DFT results

## LaRhGe (P4/nmm)
DFT (r2SCAN) results
unit cell volume (6 atoms): 132.2 Å³